{"compound": "Al1 P3 Si1", "space_group": "Pnma", "method": "r2SCAN meta-GGA", "phonon contribution to the entropy (T = 50 K) [J/(mol K)]": 3.5, "phonon contribution to the entropy (T = 100 K) [J/(mol K)]": 19.5, "phonon contribution to the entropy (T = 200 K) [J/(mol K)]": 62.5, "phonon contribution to the entropy (T = 298 K) [J/(mol K)]": 100.0, "phonon contribution to the entropy (T = 600 K) [J/(mol K)]": 178.5, "phonon contribution to the entropy (T = 1000 K) [J/(mol K)]": 240.0}
{"compound": "černýite (Cu2CdSnS4)", "method": "r2SCAN meta-GGA", "phonon contribution to the entropy (T = 50 K) [J/(mol K)]": 39.2, "phonon contribution to the entropy (T = 100 K) [J/(mol K)]": 100.8, "phonon contribution to the entropy (T = 200 K) [J/(mol K)]": 200.0, "phonon contribution to the entropy (T = 298 K) [J/(mol K)]": 270.4, "phonon contribution to the entropy (T = 600 K) [J/(mol K)]": 404.0, "phonon contribution to the entropy (T = 1000 K) [J/(mol K)]": 504.8}
{"compound": "ZrPtSi", "space_group": "Pnma", "method": "r2SCAN meta-GGA", "phonon contribution to the entropy (T = 50 K) [J/(mol K)]": 7.5, "phonon contribution to the entropy (T = 100 K) [J/(mol K)]": 27.3, "phonon contribution to the entropy (T = 200 K) [J/(mol K)]": 62.7, "phonon contribution to the entropy (T = 298 K) [J/(mol K)]": 88.5, "phonon contribution to the entropy (T = 600 K) [J/(mol K)]": 138.0, "phonon contribution to the entropy (T = 1000 K) [J/(mol K)]": 175.8}
{"compound": "B2 Ni3 O8 Pt1", "space_group": "C2/m", "method": "r²SCAN+U", "phonon contribution to the entropy (T = 50 K) [J/(mol K)]": 7, "phonon contribution to the entropy (T = 100 K) [J/(mol K)]": 39, "phonon contribution to the entropy (T = 200 K) [J/(mol K)]": 125, "phonon contribution to the entropy (T = 298 K) [J/(mol K)]": 206, "phonon contribution to the entropy (T = 600 K) [J/(mol K)]": 395, "phonon contribution to the entropy (T = 1000 K) [J/(mol K)]": 557}
{"compound": "Li6 O11 Sr3 Ta2", "space_group": "Pmma", "method": "r2SCAN meta-GGA", "phonon contribution to the entropy (T = 50 K) [J/(mol K)]": 24, "phonon contribution to the entropy (T = 100 K) [J/(mol K)]": 97, "phonon contribution to the entropy (T = 200 K) [J/(mol K)]": 268, "phonon contribution to the entropy (T = 298 K) [J/(mol K)]": 420, "phonon contribution to the entropy (T = 600 K) [J/(mol K)]": 750, "phonon contribution to the entropy (T = 1000 K) [J/(mol K)]": 1019}
{"compound": "CsRbSnTeS2", "space_group": "C2/m", "method": "r²SCAN+rVV10", "phonon contribution to the entropy (T = 50 K) [J/(mol K)]": 66.0, "phonon contribution to the entropy (T = 100 K) [J/(mol K)]": 133.8, "phonon contribution to the entropy (T = 200 K) [J/(mol K)]": 221.4, "phonon contribution to the entropy (T = 298 K) [J/(mol K)]": 277.2, "phonon contribution to the entropy (T = 600 K) [J/(mol K)]": 379.2, "phonon contribution to the entropy (T = 1000 K) [J/(mol K)]": 455.4}
{"compound": "K2Al2Sb2O7", "space_group": "P-3m1", "method": "r2SCAN meta-GGA", "phonon contribution to the entropy (T = 50 K) [J/(mol K)]": 36, "phonon contribution to the entropy (T = 100 K) [J/(mol K)]": 104, "phonon contribution to the entropy (T = 200 K) [J/(mol K)]": 220, "phonon contribution to the entropy (T = 298 K) [J/(mol K)]": 309, "phonon contribution to the entropy (T = 600 K) [J/(mol K)]": 500, "phonon contribution to the entropy (T = 1000 K) [J/(mol K)]": 658}
{"compound": "Bi1 Nb1 O4", "space_group": "C2/c", "method": "r2SCAN meta-GGA", "phonon contribution to the entropy (T = 50 K) [J/(mol K)]": 15.6, "phonon contribution to the entropy (T = 100 K) [J/(mol K)]": 44.4, "phonon contribution to the entropy (T = 200 K) [J/(mol K)]": 97.8, "phonon contribution to the entropy (T = 298 K) [J/(mol K)]": 141.6, "phonon contribution to the entropy (T = 600 K) [J/(mol K)]": 232.8, "phonon contribution to the entropy (T = 1000 K) [J/(mol K)]": 306.6, "experimental value": "Bi1 Nb1 O4 (phase not stated): standard entropy 147.9 J/(mol K) (298.15 K, low-temperature heat capacity)"}
{"compound": "Ag2 Ge1 Hg1 Se3 Te1", "space_group": "Cm", "method": "r²SCAN+rVV10", "phonon contribution to the entropy (T = 50 K) [J/(mol K)]": 97.6, "phonon contribution to the entropy (T = 100 K) [J/(mol K)]": 185.6, "phonon contribution to the entropy (T = 200 K) [J/(mol K)]": 304.0, "phonon contribution to the entropy (T = 298 K) [J/(mol K)]": 379.2, "phonon contribution to the entropy (T = 600 K) [J/(mol K)]": 516.8, "phonon contribution to the entropy (T = 1000 K) [J/(mol K)]": 617.6}
{"compound": "YAlCO", "space_group": "P63mc", "method": "r2SCAN meta-GGA", "phonon contribution to the entropy (T = 50 K) [J/(mol K)]": 2.8, "phonon contribution to the entropy (T = 100 K) [J/(mol K)]": 13.2, "phonon contribution to the entropy (T = 200 K) [J/(mol K)]": 41.2, "phonon contribution to the entropy (T = 298 K) [J/(mol K)]": 67.6, "phonon contribution to the entropy (T = 600 K) [J/(mol K)]": 126.8, "phonon contribution to the entropy (T = 1000 K) [J/(mol K)]": 175.2}
{"compound": "Co1 Ge1 V1", "space_group": "F-43m", "method": "r2SCAN meta-GGA", "phonon contribution to the entropy (T = 50 K) [J/(mol K)]": 2.7, "phonon contribution to the entropy (T = 100 K) [J/(mol K)]": 15.3, "phonon contribution to the entropy (T = 200 K) [J/(mol K)]": 47.1, "phonon contribution to the entropy (T = 298 K) [J/(mol K)]": 72.0, "phonon contribution to the entropy (T = 600 K) [J/(mol K)]": 121.2, "phonon contribution to the entropy (T = 1000 K) [J/(mol K)]": 158.7}
{"compound": "Nb1 O4 Rh1", "space_group": "P2/c", "method": "r2SCAN meta-GGA", "phonon contribution to the entropy (T = 50 K) [J/(mol K)]": 4.2, "phonon contribution to the entropy (T = 100 K) [J/(mol K)]": 19.2, "phonon contribution to the entropy (T = 200 K) [J/(mol K)]": 60.6, "phonon contribution to the entropy (T = 298 K) [J/(mol K)]": 99.6, "phonon contribution to the entropy (T = 600 K) [J/(mol K)]": 187.2, "phonon contribution to the entropy (T = 1000 K) [J/(mol K)]": 259.8}
{"compound": "Gd2 Hf1 O5", "space_group": "Pnma", "method": "r2SCAN meta-GGA", "phonon contribution to the entropy (T = 50 K) [J/(mol K)]": 13.6, "phonon contribution to the entropy (T = 100 K) [J/(mol K)]": 50.4, "phonon contribution to the entropy (T = 200 K) [J/(mol K)]": 122.4, "phonon contribution to the entropy (T = 298 K) [J/(mol K)]": 180.8, "phonon contribution to the entropy (T = 600 K) [J/(mol K)]": 304.0, "phonon contribution to the entropy (T = 1000 K) [J/(mol K)]": 402.4}
{"compound": "Nd3 O7 Sb1", "space_group": "Cmcm", "method": "r2SCAN meta-GGA", "phonon contribution to the entropy (T = 50 K) [J/(mol K)]": 21, "phonon contribution to the entropy (T = 100 K) [J/(mol K)]": 68, "phonon contribution to the entropy (T = 200 K) [J/(mol K)]": 164, "phonon contribution to the entropy (T = 298 K) [J/(mol K)]": 244, "phonon contribution to the entropy (T = 600 K) [J/(mol K)]": 412, "phonon contribution to the entropy (T = 1000 K) [J/(mol K)]": 548}
{"compound": "Eu2(CN2)Cl2", "space_group": "C2/m", "method": "r2SCAN meta-GGA", "phonon contribution to the entropy (T = 50 K) [J/(mol K)]": 25.9, "phonon contribution to the entropy (T = 100 K) [J/(mol K)]": 74.2, "phonon contribution to the entropy (T = 200 K) [J/(mol K)]": 151.9, "phonon contribution to the entropy (T = 298 K) [J/(mol K)]": 205.8, "phonon contribution to the entropy (T = 600 K) [J/(mol K)]": 311.5, "phonon contribution to the entropy (T = 1000 K) [J/(mol K)]": 394.8}
{"compound": "Cu1 H2 O6 Se2", "space_group": "P21/c", "method": "r²SCAN+rVV10", "phonon contribution to the entropy (T = 50 K) [J/(mol K)]": 23, "phonon contribution to the entropy (T = 100 K) [J/(mol K)]": 65, "phonon contribution to the entropy (T = 200 K) [J/(mol K)]": 144, "phonon contribution to the entropy (T = 298 K) [J/(mol K)]": 208, "phonon contribution to the entropy (T = 600 K) [J/(mol K)]": 352, "phonon contribution to the entropy (T = 1000 K) [J/(mol K)]": 475}